DFT results

r²SCAN predicts that KGd(BH4)4 (P21/c) has a total spin moment of 7.00 μB per formula unit.

r²SCAN gives BaLaPtSi3 (Cmme, orthorhombic) a total spin moment of 0.00 μB per formula unit.

r²SCAN predicts that K2NiAs2 (Cmcm, orthorhombic) has a total spin moment of 0.00 μB per formula unit.

HSE06+D3 predicts that InSbS3 (Pnma, orthorhombic) has a total spin moment of 0.00 μB per formula unit.

r2SCAN+rVV10 gives Tl2HoInS4 (R-3m, rhombohedral) (remark: 4f moments left out) a total spin moment of 0.00 μB per formula unit.

r²SCAN gives Ruddlesden-Popper K3Mn2F7 a total spin moment of 0.00 μB per formula unit.

r²SCAN predicts that L12 Fe3Al (Pm-3m) has a total spin moment of 7.21 μB per formula unit.

r²SCAN predicts that Zr3IrS (Cmcm, orthorhombic) has a total spin moment of 0.00 μB per formula unit.

r²SCAN gives Sr2LaNiO5 (Cmc21) a total spin moment of 0.00 μB per formula unit.

r²SCAN predicts that rhodochrosite (MnCO3) (R-3c, rhombohedral) has a total spin moment of 0.00 μB per formula unit.

r2SCAN+D4 predicts that GeSiH6Br2 (Pc, monoclinic) has a total spin moment of 0.00 μB per formula unit.

r²SCAN predicts that NiFeTe2 (P-3m1, trigonal) has a total spin moment of 2.10 μB per formula unit.

r²SCAN predicts that YZr3C2O2 (R-3m, rhombohedral) has a total spin moment of 0.00 μB per formula unit.

r2SCAN+rVV10 predicts that SnI2F2 (Cmce) has a total spin moment of 0.00 μB per formula unit.

LDA predicts that Mn3Co3Pt2 (P4mm) (remark: not the ground state) has a total spin moment of 15.21 μB per formula unit.

PBEsol gives Ti3Co2Cu (P4/mmm, tetragonal) a total spin moment of 0.00 μB per formula unit.